Compound; Symmetry; Method; Remark; Magnetic moment [μB per formula unit]
LiHf2N3; Immm, orthorhombic; DFT (PBE); -; 0.00
HfRu3B; Pm-3m, cubic; r2SCAN meta-GGA; -; 0.00
TiGe7O16; P-4, tetragonal; HSE06 hybrid DFT; -; 0.00
Sr2Dy2Cu4Mg2S9; C2/m, monoclinic; r2SCAN meta-GGA; 4f moments left out; 0.00